Calculated properties

NaHf2N3 (P-3m1); vdW-DF3-opt2; conventional cell volume 75.56 Å³; number of atoms in the cell 6